DFT results

r2SCAN+rVV10 gives Ag3TiTe4 (P-43m, No. 215) a unit cell volume (Z = 1) of 255.8 Å³. PET-OMAD-S (machine-learned potential) gives Hf4ZrSnN8 (Amm2, No. 38) a unit cell volume of 331.9 Å³ and a number of atoms in the cell of 28. r²SCAN predicts that Lu6Cu2Sn (Immm) has a volume of the unit cell (36 atoms) of 869.4 Å³. r2SCAN+rVV10 predicts that La3O4I (P4/mmm, No. 123) has a cell volume (8 atoms) of 165.1 Å³. r²SCAN gives Mg2Cu (Fm-3m, No. 225) a cell volume V (Z = 4) of 241.8 Å³. vdW-DF3-opt1 gives Zr4SnPN2 (P-6m2, No. 187) a conventional cell volume of 128.5 Å³ and a number of formula units Z of 1. PBEsol gives In3Cu3Sn2 (Pmm2, No. 25) a conventional cell volume (8 atoms) of 163.4 Å³. r²SCAN predicts that double perovskite barium manganese tungstate (Fm-3m, No. 225) (remark: not the ground state) has a unit cell volume (Z = 4) of 554.1 Å³.